Simulation summary

1. Li3Cu4O8 (space group P-1): r2SCAN meta-GGA unit-cell volume 154.7 Å³, number of atoms in the cell 15, volume per atom 10.31 Å³
2. Ta2ZrN3 (space group No. 189): GGA-PBE unit-cell volume (Z = 1) 71.49 Å³
3. orthorhombic SiSe2: rev-vdW-DF2 unit-cell volume (12 atoms) 337.8 Å³
4. In2Ga3Sb5 (space group R3m): PET-MAD-S 1.6 (machine-learned potential) unit-cell volume (hexagonal axes, 30 atoms) 941.1 Å³, volume per atom 31.37 Å³
5. FrAmTe4 (space group No. 125): r²SCAN+rVV10 unit-cell volume 462.5 Å³, number of formula units Z 2
6. Hf4AgSnN2 (space group No. 187): OFR2 unit-cell volume 127.9 Å³, number of formula units Z 1
7. Ca3N2 (space group No. 194): HSE06 hybrid DFT unit-cell volume 190.6 Å³, number of formula units Z 2, volume per atom 19.06 Å³
8. TmTa4Mn8 (space group No. 139): GGA-PBE unit-cell volume 377.5 Å³, number of atoms in the cell 26, volume per atom 14.52 Å³
9. SrAgCu (space group No. 119): PET-MAD-S 1.6 (machine-learned potential) unit-cell volume (12 atoms) 294.2 Å³, volume per atom 24.51 Å³
10. Hf6ZnAg5 (space group No. 35): PET-OMat-S (machine-learned potential) unit-cell volume 466.7 Å³, number of formula units Z 2, volume per atom 19.45 Å³
11. CaIrIn2Al2 (space group No. 51): r2SCAN meta-GGA unit-cell volume 247.6 Å³, number of atoms in the cell 12
12. Co (space group Fm-3m): DFT-LDA unit-cell volume 40.08 Å³, number of atoms in the cell 4
13. K2NaOBr (space group No. 123): GAM unit-cell volume (5 atoms) 133.1 Å³
14. Ca2HfMnBi4 (space group P-4m2): RPBE unit-cell volume (Z = 1) 237.6 Å³
15. Y4CSeS2 (space group No. 10): r2SCAN meta-GGA unit-cell volume (8 atoms) 167.0 Å³
16. ScFe2Ge2 (space group No. 57): GGA-PBE unit-cell volume 287.4 Å³, number of atoms in the cell 20
17. Ti2W10Al3Cu (space group No. 42): HSE06 hybrid DFT unit-cell volume (Z = 4) 973.5 Å³, volume per atom 15.21 Å³
18. Hf3S2Se2Te2 (space group No. 12): rev-vdW-DF2 unit-cell volume 481.0 Å³, number of atoms in the cell 18, volume per atom 26.72 Å³
19. m-ZrO2: GGA-PBEsol unit-cell volume (12 atoms) 139.8 Å³
20. TiRhIrIn (space group F-43m): DFT-LDA unit-cell volume (16 atoms) 241.2 Å³
21. FeGaGe2 (space group No. 129): r2SCAN meta-GGA unit-cell volume 134.1 Å³, number of atoms in the cell 8
22. Ti3Fe2In (space group No. 123): GGA-PBEsol unit-cell volume 87.20 Å³, number of formula units Z 1
23. Si3Ge2 (space group No. 166): rVV10 unit-cell volume (hexagonal axes) 268.5 Å³, number of formula units Z 3, volume per atom 17.90 Å³
24. Hg2Be3SSe4 (space group R3m): HSE06 hybrid DFT unit-cell volume (hexagonal axes) 628.7 Å³, number of atoms in the cell 30
25. ScAlO3 (space group No. 167): r2SCAN meta-GGA unit-cell volume (hexagonal axes) 282.8 Å³, number of atoms in the cell 30
26. ZrGeO4 (space group No. 88): MACE-MPA-0+D3(BJ) (machine-learned potential) unit-cell volume 256.7 Å³, number of atoms in the cell 24
27. ScIr2Zn (space group No. 123): r2SCAN meta-GGA unit-cell volume (Z = 1) 59.76 Å³, volume per atom 14.94 Å³
28. ordered W0.5Mo0.5Ge0.5Si1.5 (space group No. 123): MS-B86bl unit-cell volume 165.7 Å³, number of atoms in the cell 12, volume per atom 13.81 Å³
29. Ga2O3 (space group Pnma): r2SCAN meta-GGA unit-cell volume 231.7 Å³, number of atoms in the cell 20, volume per atom 11.58 Å³
30. Ra5MoN5 (space group No. 12): r²SCAN+rVV10 unit-cell volume (Z = 4) 1217 Å³, volume per atom 27.67 Å³
31. NiCu5Zn2 (space group I4/mmm): r2SCAN meta-GGA unit-cell volume 187.2 Å³, number of atoms in the cell 16
32. LiTm3In4 (space group No. 229): r2SCAN meta-GGA unit-cell volume 390.4 Å³, number of formula units Z 2, volume per atom 24.40 Å³